Compound & Space group & Functional & Remark & Excess enthalpy over a mechanical mixture of I4/mmm RbF2 and I4/mmm KF2 [meV per atom] \\
\hline
ordered K0.25Rb0.75F2 & Immm, No. 71 & DFT-PBEsol & doubtful: the cell and its end members may not have kept one structure & 3.158 \\